DFT results

compound & space group & functional & mean Bader charge (Ta) [e] & mean Bader charge (Nb) [e] \\
\hline
TaNb9 & P4/mmm & r²SCAN & -0.12 & 0.01 \\